monoclinic Pb2Ta2O7 (lead tantalum oxide) (C2/m) | WC (remark: doubtful: it includes the strain energy of another functional's geometry) | formation energy -2.27 eV per atom
TiVSnS6 (R3) | r²SCAN+rVV10 | formation energy -0.98 eV per atom
tetragonal OTeTh (P4/nmm) | r²SCAN, corrected for spin-orbit coupling (remark: it relaxed far from the starting structure) | formation energy -2.90 eV per atom
orthorhombic InSnBi intermetallic (Pnma) | revTPSS (remark: doubtful: it includes the strain energy of another functional's geometry) | formation energy 0.00 eV per atom
hexagonal MoWTe4 (molybdenum tungsten telluride) (P-6m2) | rev-vdW-DF2 | formation energy -0.15 eV per atom
rhombohedral Ge2La2Te (R-3m) | HSE06 | formation energy -1.23 eV per atom
trigonal LuScCu2Si2 (lutetium scandium copper silicide) (P-3m1), SL with (m, n) = (1, 1) | rMS-RPBEl (remark: doubtful: it includes the strain energy of another functional's geometry) | formation energy -0.60 eV per atom
trigonal TlCrMo2O8 (thallium chromium molybdenum oxide) (P-3m1) | r²SCAN+U | formation energy -1.94 eV per atom
rhombohedral Pd2Ni5 intermetallic (R-3m) | PBEsol | formation energy 0.08 eV per atom
phase II CsNO3 | rev-vdW-DF2 | formation energy -1.12 eV per atom [expt.: formation enthalpy = -121.14 kcal/mol (298 K)]
Mg6Ir2Pt (P-3m1) | r2SCAN | formation energy -0.45 eV per atom
orthorhombic Lu5Y3O12 (lutetium yttrium oxide) (I2_12_12_1) | r2SCAN | formation energy -3.86 eV per atom
Li2InGaSe4 (I-4) | r²SCAN+rVV10 | formation energy -1.03 eV per atom
tetragonal Ag2HgSe4Si (I-4) | HSE06+D3 | formation energy -0.32 eV per atom
monoclinic Cu3Au7 intermetallic (C2/m) | r2SCAN | formation energy -0.02 eV per atom
K2MgTiO4 (I-4) | HSE06 | formation energy -2.56 eV per atom
orthorhombic Au2SiTe3 (Cmc2_1) | r²SCAN+D3(BJ) | formation energy 0.02 eV per atom
D0a MoNi3 | OFR2 (remark: doubtful: it includes the strain energy of another functional's geometry) | formation energy -0.10 eV per atom
Li6AuCd5 (Immm) | r2SCAN | formation energy -0.29 eV per atom
LaMoBO6 (P21) | r2SCAN | formation energy -2.83 eV per atom
K2GeF6 (P-3m1) | r2SCAN | formation energy -3.00 eV per atom [expt.: formation enthalpy = -2603 kJ/mol (298 K)]
RbPuSiS4 (P-1) | r²SCAN+rVV10 | formation energy -1.55 eV per atom
Ge5OSe4 (P63/mmc) | r²SCAN+rVV10 | formation energy -0.21 eV per atom
Mn2Ti3N5 (P4/mmm) | r2SCAN | formation energy -1.10 eV per atom
tetragonal Hf3Pd5 intermetallic (P4/mmm) | LDA (remark: doubtful: it includes the strain energy of another functional's geometry) | formation energy -0.79 eV per atom
orthorhombic Al2B2InN5 (Imm2) | PBEsol | formation energy -0.80 eV per atom
trigonal AsB2Rh9Y3 (P-3m1) | r2SCAN | formation energy -0.74 eV per atom
orthorhombic Y3Bi2Te (yttrium bismuth telluride) (Immm) | r²SCAN+rVV10 | formation energy -1.31 eV per atom
SrMg5Se6 (C2/m) | r2SCAN | formation energy -1.57 eV per atom
orthorhombic Y3GaS6 (yttrium gallium sulfide) (Cmc2_1) | r2SCAN | formation energy -2.02 eV per atom
monoclinic HO5TiV (P2_1/c) | r²SCAN+U+rVV10 | formation energy -2.40 eV per atom
monoclinic Zr5TiN6 (zirconium titanium nitride) (C2/m) | r2SCAN | formation energy -1.91 eV per atom